Computed values

r2SCAN+rVV10 predicts that Cs3Y2PuSe6 in C2/m has a nearest neighbours (Y–Se) of 2.89 Å, a nearest neighbours (Pu–Se) of 2.94 Å and a nearest neighbours (Cs–Se) of 3.55 Å.
r²SCAN predicts that RbAmO2 in P63/mmc has a nearest neighbours (Am–O) of 2.39 Å and a nearest neighbours (Rb–O) of 2.95 Å.